HSEsol gives BaZnOTe (P3m1) a volume of the unit cell of 99.52 Å³ and a number of formula units Z of 1.
PBEsol predicts that Ti2VGeSi5 (C2, monoclinic) has a volume of the unit cell (Z = 2) of 245.0 Å³ and a volume per atom of 13.61 Å³.
r²SCAN predicts that Y5Sc3In4N12 (I-4m2, tetragonal) has a volume of the unit cell of 636.0 Å³ and a number of formula units Z of 2.
PBEsol predicts that rocksalt yttrium(III) nitride (Fm-3m, cubic) has a volume of the unit cell of 114.6 Å³ and a number of formula units Z of 4.